Computed values

Compound, Space group, Method, Remark, Result
InGaP (In content 62.5%)/AlAsP (P content 50%) interface on GaAs(001), -, HSE06 + spin-orbit coupling, -, band offset CBM(second layer) − CBM(first layer) -0.107 eV; band offset VBM(first layer) − VBM(second layer) 0.284 eV; theoretical band gap of the first layer 1.745 eV; theoretical band gap of the second layer 1.923 eV
AgCu2SnF8, C2/m, r2SCAN, -, net magnetization 0.069 T; spin polarization ratio at the Fermi level -100 %
Ba2Ag3Au, Fmmm, r2SCAN, "metallic, and in good metals electrons carry most of the heat", B/G 2.40; longitudinal speed of sound 2.90 km/s; speed of sound (transverse waves) 1.50 km/s; mean acoustic wave velocity 1.68 km/s; Debye temperature 162 K; minimum phonon thermal conductivity 0.34 W m⁻¹ K⁻¹
Al2NbZr, P4/mmm, r2SCAN, -, ρλ figure of merit along the worst transport axis 11.4 ×10⁻¹⁶ Ω m²